Computed values

DFT (r2SCAN) gives monoclinic V₃NbTa₄C₄ [Pm] a unit cell volume (Z = 1) of 153.4 Å³ and a volume per atom of 12.79 Å³.

r2SCAN+rVV10 gives tetragonal Al₂GeTe [I-42d] a unit cell volume (Z = 4) of 424.0 Å³.

optB88-vdW gives Au3Zn [P-6m2] a unit cell volume of 68.09 Å³ and a number of atoms in the cell of 4.

DFT (r2SCAN) gives NiAs-type CoAs a unit cell volume (Z = 2) of 53.72 Å³ and a volume per atom of 13.43 Å³.